Task: estimate the r2SCAN+rVV10 with HSE06 band edges result for V_S in orthorhombic germanium(IV) sulfide in Fdd2 (Wyckoff position 16b at (0.06, 0.37, 0.82), most favourable chemical potential limit for the defect).
Answer: defect formation energy E^f for a mid-gap Fermi level 0.95 eV

Task: estimate the r2SCAN meta-GGA result for HfFe3 in P6_3/mmc.
Answer: volume 14.0 Å³/atom

Q: What does r2SCAN meta-GGA give for MgIn9Bi2 in P4/mmm?
A: The σ_abs/V for a small spherical nanoparticle in water at λ = 400–700 nm is 5.7 μm²/μm³ and the σ_abs/V for a small spherical nanoparticle in water at λ = 700–1350 nm is 1.4 μm²/μm³.

Task: estimate the PBE+D3 result for Mn4Nb2O9 in P-3c1 (remark: D3 may have made this false).
Answer: ΔHf -2.06 eV atom⁻¹

Q: What does r2SCAN shifted to the HSE06 gap give for CsRbZrF6 in P-31c?
A: The ordinary index no at 589 nm (E ⊥ c) is 1.42 and the nc(589 nm) is 1.41.

Task: estimate the SCAN result for TaNbN2 in Imm2.
Answer: harmonic average of the effective mass of holes over crystal directions 0.174 m_0

Task: estimate the r2SCAN+U result for K2FeF5 in C2/m.
Answer: magnetic moment 0.00 μB per atom

Q: What does r2SCAN+rVV10 give for Se2S in P1?
A: The volume is 28.5 Å³/atom.

Q: What does r2SCAN+rVV10 with HSE06 band edges give for H_i in Mg2TeSe in Cm?
A: The (+/-) transition level above the valence band is 1.27 eV and the (+/-) transition level below the conduction band is 1.74 eV.

Task: estimate the r2SCAN+U result for Y2NiCoO6 in P2_1/c.
Answer: magnetic moment 0.30 μB per atom

Task: estimate the GGA-PBEsol result for Rb2H2Te in C2/c.
Answer: GH 4.28 GPa, Hill-averaged Young's modulus 11.55 GPa, Voigt-Reuss-Hill Poisson ratio ν_VRH 0.350, polycrystalline longitudinal sound velocity 2.351 km s⁻¹ and transverse elastic wave velocity in the polycrystal 1.130 km s⁻¹

Task: estimate the r2SCAN meta-GGA result for RbRu2(P2O7)2 in P-1.
Answer: electron band mass 8.70 m_0

Task: estimate the r2SCAN meta-GGA result for AgGa3Cr8Se16 in P-4m2.
Answer: mean atoms-in-molecules (AIM) basin volume for Ag 22.6 Å³, mean atoms-in-molecules (AIM) basin volume for Ga 16.2 Å³, mean atoms-in-molecules (AIM) basin volume for Cr 11.0 Å³ and mean atoms-in-molecules (AIM) basin volume for Se 27.8 Å³

Task: estimate the r2SCAN+U result for V7O13 in P1.
Answer: electron effective mass me* (6° off the b-axis) 2.8 m_0 and conduction-band effective mass 7° off the bc-plane normal 12 m_0

Q: What does r2SCAN+rVV10 give for Ca4AsCl5 in C2/m?
A: The ΔHf is -2.47 eV atom⁻¹.

Task: estimate the r2SCAN+U result for nickel(II) selenate in Cmcm.
Answer: root-mean-square displacement of nickel atoms along a at 298 K 0.077 Å, rms vibrational amplitude of Ni in the b direction at 298 K 0.075 Å, rms thermal displacement of Ni atoms parallel to c at 298 K 0.073 Å, root-mean-square displacement of selenium atoms along a at 298 K 0.060 Å, rms vibrational amplitude of Se in the b direction at 298 K 0.066 Å and rms thermal displacement of Se atoms parallel to c at 298 K 0.074 Å

Task: estimate the r2SCAN meta-GGA result for Y8Se in P-62m.
Answer: number of electrons in occupied 4d states per Y atom 2.0, barycentre of the filled part of the Y 4d band referenced to the Fermi energy -1.00 eV, number of electrons in occupied 4p states per Se atom 4.7 and barycentre of the filled part of the Se 4p band referenced to the Fermi energy -4.76 eV

Task: estimate the r2SCAN meta-GGA result for ZrIr3B2 in P6/mmm.
Answer: Zr 4d PDOS at EF (states/eV/Zr atom) 0.49, Ir 5d PDOS at EF (states/eV/Ir atom) 0.38 and B 2p PDOS at EF (states/eV/B atom) 0.12

Task: estimate the r2SCAN meta-GGA result for BaCuO2 in Cmcm (at 300 K).
Answer: lattice thermal conductivity (kL) 3.7 W/(m·K), lattice thermal conductivity κ_pure of isotopically pure material 3.8 W/(m·K), polycrystalline lattice thermal conductivity (100 nm grain size) 3.1 W/(m·K), thermal diffusivity α (lattice only) 1.7 mm²/s, CV per unit volume 2.21 MJ/(m³ K) and specific-heat-weighted anharmonic phonon linewidth in percent of frequency 2.9

Task: estimate the r2SCAN meta-GGA result for LaAsO3 in P21/m.
Answer: phonon cutoff frequency 763 1/cm, highest LO phonon frequency at Γ 761 1/cm, first moment of the normalized phonon density of states 315 1/cm, ΘD from the first moment of the phonon DOS 604 K, largest phonon band gap 59 1/cm and zero-point energy correction 58.6 meV per atom

Q: What does HSE06 hybrid DFT give for Ba3LaNb2O9 in P-3m1?
A: The max abs(m) in Nb atomic spheres is 0.19 Bohr magnetons.

Task: estimate the HSE06 hybrid DFT result for MgZn5Se4Te2 in P3m1.
Answer: volume 25.6 Å³/atom

Q: What does r2SCAN meta-GGA give for Ni21Sn2B6 in Fm-3m?
A: The calculated electronic band gap is 0.00 eV.

Task: estimate the r2SCAN+U result for CaMnO2Br in C2/m.
Answer: electron effective mass along [010] 0.47 m_0, electron mass 4° off the a-axis 4.8 m_0 and electron effective mass me* at 4° from the (001) normal 24 m_0

Task: estimate the r2SCAN meta-GGA result for monoclinic wolframite-type copper(II) tungstate in P2/c.
Answer: elastic stiffness constant C46 15.3 GPa

Task: estimate the GGA-PBEsol result for the (001) surface of Ti2MoGe6 in C222 (13.4 Å thin film).
Answer: N(E) within ~0.2 eV of EF 0.678 states/eV per atom

Task: estimate the r2SCAN meta-GGA result for TlRhPaS3 in Cmcm.
Answer: mean atoms-in-molecules (AIM) basin volume for Tl 28.6 Å³, mean atoms-in-molecules (AIM) basin volume for Rh 18.0 Å³, mean atoms-in-molecules (AIM) basin volume for Pa 18.4 Å³ and mean atoms-in-molecules (AIM) basin volume for S 24.7 Å³

Task: estimate the r2SCAN+rVV10 result for Ti3TeSe6 in P-3m1.
Answer: degree of spin polarisation at the Fermi energy -30 %

Q: What does r2SCAN+U give for Ba3CoRu2O9 in P-3m1?
A: The G-modulus is 77.2 GPa, the tensile modulus is 197 GPa, the Poisson's ratio σ is 0.28, the ρ is 6.93 g/cc, the bulk modulus −V(∂P/∂V) is 149 GPa and the universal anisotropic index is 0.30.

Task: estimate the HSE06 hybrid DFT result for the Y_Al-V_O associate in alpha-aluminium oxide in R-3c.
Answer: binding energy of the complex (positive if bound) for Y_Al× + V_O•• → (Y_Al-V_O)•• 0.96 eV, binding energy of the complex (positive if bound) for Y_Al× + V_O• → (Y_Al-V_O)• 1.07 eV, binding energy of the complex (positive if bound) for Y_Al× + V_O× → (Y_Al-V_O)× 0.83 eV, binding energy of the complex (positive if bound) for Y_Al× + V_O′ → (Y_Al-V_O)′ 1.82 eV and binding energy of the complex (positive if bound) for Y_Al× + V_O′′ → (Y_Al-V_O)′′ 1.83 eV

Q: What does r2SCAN+rVV10 give for Ba2ZnBiSb in Cmc2_1?
A: The EFG tensor eigenvalue Vzz for Zn is -1.59 ×10²¹ V/m², the EFG asymmetry parameter η at the Zn site is 0.58, the size of the Zn NMR quadrupolar coupling CQ is 4.70 MHz, the position of the highest-frequency peak in the zinc NQR spectrum is 1.33 MHz, the EFG tensor eigenvalue Vzz for Bi is -40.5 ×10²¹ V/m² and the EFG asymmetry parameter η at the Bi site is 0.76.

Task: estimate the r2SCAN+rVV10 result for CsKVS3 in C2/m.
Answer: bulk modulus B 22 GPa